First-principles data

Crystal, Symmetry, Theory, Result
CaY2Ga6, P6/mmm, r²SCAN, nearest-neighbour Ga–Ga distance 2.40 angstrom; Y–Ga nearest-neighbor distance 3.21 angstrom; Ca–Ga nearest-neighbor distance 3.22 angstrom
CuUBr₆, #5, r²SCAN+rVV10, Cu–Br nearest-neighbor distance 2.43 angstrom; U–Br nearest-neighbor distance 2.65 angstrom
Sr₂MgRhO₆, #87, r²SCAN, Rh–O nearest-neighbor distance 1.91 angstrom; Mg–O nearest-neighbor distance 2.03 angstrom; Sr–O nearest-neighbor distance 2.61 angstrom
delta′-SrSiO₃, #14, r²SCAN, Si–O nearest-neighbor distance 1.59 angstrom; Sr–O nearest-neighbor distance 2.44 angstrom
Ta₅AlB₂, #140, r²SCAN, nearest-neighbour B–B distance 2.11 angstrom; Ta–B nearest-neighbor distance 2.42 angstrom; Ta–Al nearest-neighbor distance 2.69 angstrom
GaSe₂, #6, r²SCAN+rVV10, Ga–Se nearest-neighbor distance 2.36 angstrom; nearest-neighbour Se–Se distance 2.37 angstrom
Li4NBr, R-3m, r²SCAN, Li–N nearest-neighbor distance 1.90 angstrom; Li–Br nearest-neighbor distance 2.63 angstrom
PrO(NO₃), #39, r²SCAN+rVV10, N–O nearest-neighbor distance 1.20 angstrom; Pr–O nearest-neighbor distance 2.35 angstrom
In2SnTe4, I-4, r²SCAN+rVV10, In–Te nearest-neighbor distance 2.80 angstrom; Sn–Te nearest-neighbor distance 3.14 angstrom
NiRh2Cu6, P-1, r²SCAN, nearest-neighbour Cu–Cu distance 2.48 angstrom; Ni–Cu nearest-neighbor distance 2.54 angstrom; nearest-neighbour Rh–Rh distance 2.55 angstrom
CaMg6Zr, P-6m2, r²SCAN, nearest-neighbour Mg–Mg distance 3.14 angstrom; Mg–Zr nearest-neighbor distance 3.16 angstrom; Ca–Mg nearest-neighbor distance 3.24 angstrom
Sc6FeP2, Pmc21, r²SCAN, Sc–Fe nearest-neighbor distance 2.59 angstrom; Sc–P nearest-neighbor distance 2.74 angstrom